[Stillinger-Weber (force field)] cubic zinc telluride: cell volume (8 atoms) = 227.1 Å³
[vdW-DF3-opt2] Sc2ZrAuCu2Al3 (Amm2): unit cell volume (18 atoms) = 308.3 Å³
[PBEsol] tetragonal CdTe2Zn (No. 123): cell volume = 100.2 Å³, number of formula units Z = 1
[LDA] orthorhombic C4FeSc3 (No. 71): unit-cell volume (Z = 2) = 168.8 Å³
[PET-OMat-S (machine-learned potential)] orthorhombic AlGa3PSb3 (No. 38): volume of the unit cell (16 atoms) = 444.6 Å³
[r2SCAN+U] trigonal MnNb2O9Sr3 (No. 164): volume of the conventional unit cell (15 atoms) = 199.3 Å³
[r²SCAN] tetragonal PdRhZn2 (No. 123): unit-cell volume (4 atoms) = 54.16 Å³, volume per atom = 13.54 Å³
[r²SCAN] tetragonal AuCuLa2Pt2Zn4 (No. 115): volume of the unit cell (Z = 1) = 194.2 Å³
[r²SCAN] Fr2Au2SeS (Amm2): cell volume V = 447.3 Å³, number of formula units Z = 2, volume per atom = 37.27 Å³
[rigid-ion Morse (force field)] willemite (zinc orthosilicate): conventional cell volume (hexagonal axes, 126 atoms) = 1558 Å³
[PBE0] Pb3CdSTe3 (R3m): unit cell volume (hexagonal axes, 24 atoms) = 737.6 Å³, volume per atom = 30.73 Å³
[r2SCAN+rVV10] monoclinic Rh2SeSi2 (No. 11): unit cell volume = 1330 Å³, number of atoms in the cell = 80
[r²SCAN] hexagonal AlBe3Ni2 (No. 191): unit cell volume = 60.36 Å³, number of formula units Z = 1, volume per atom = 10.06 Å³
[PBEsol] orthorhombic CdMgS4Zn2 (No. 38): unit cell volume = 360.1 Å³, number of atoms in the cell = 16, volume per atom = 22.50 Å³
[PBEsol] monoclinic Ba2CaSe4Sr (No. 10): volume of the unit cell = 249.5 Å³, number of atoms in the cell = 8, volume per atom = 31.18 Å³
[MACE-MPA-0 (machine-learned potential)] VO2(B) (C2/m): unit cell volume = 289.0 Å³, number of atoms in the cell = 24
[optB88-vdW] orthorhombic Al2Cu3Ir (No. 65): cell volume V (12 atoms) = 160.9 Å³
[r2SCAN+D3(BJ)] monoclinic AlAs2Cl2Nb (No. 10): unit-cell volume (6 atoms) = 124.5 Å³, volume per atom = 20.74 Å³
[HSE06] PdAgZnGa (F-43m): volume of the conventional unit cell = 244.0 Å³, number of atoms in the cell = 16, volume per atom = 15.25 Å³
[PBEsol] orthorhombic AgAu2Cu3In2 (No. 21): unit cell volume (Z = 2) = 252.8 Å³
[PBE] tetragonal CdHgTe2 (No. 115): conventional cell volume (4 atoms) = 143.2 Å³
[PBE] monoclinic P2Se5 (diphosphorus pentaselenide) (No. 14): volume of the unit cell (28 atoms) = 913.9 Å³
[r²SCAN] tetragonal AgAu2In2Ni (No. 115): cell volume V = 122.7 Å³, number of atoms in the cell = 6
[r2SCAN+rVV10] rhombohedral BiLa2Te (No. 166): cell volume V (hexagonal axes) = 420.7 Å³, number of atoms in the cell = 12
[PET-OMAD-S (machine-learned potential)] B1 scandium monosulphide: unit cell volume (8 atoms) = 136.2 Å³
[r2SCAN+D3(BJ)] triclinic C10H8Br2Cl2Bi2Pt (No. 2): cell volume = 372.3 Å³, number of atoms in the cell = 25
[r2SCAN+rVV10] hexagonal H2I3Sc (No. 194): cell volume V = 397.9 Å³, number of formula units Z = 2
[PBE0] orthorhombic AlTaO4 (aluminum orthotantalate) (No. 65): cell volume V (12 atoms) = 123.6 Å³, volume per atom = 10.30 Å³
[r²SCAN] rhombohedral Ca3LaO9Y3 (No. 146): unit cell volume (hexagonal axes) = 748.9 Å³, number of atoms in the cell = 48
[r2SCAN+U] tetragonal Cr3O10V2 (No. 136): conventional cell volume (Z = 2) = 291.0 Å³, volume per atom = 9.700 Å³
[r²SCAN] tetragonal Al3AsP2 (No. 119): volume of the conventional unit cell (Z = 2) = 254.9 Å³, volume per atom = 21.24 Å³
[PBEsol] triclinic Ge5SSe2Te2 (No. 1): unit cell volume = 467.5 Å³, number of formula units Z = 2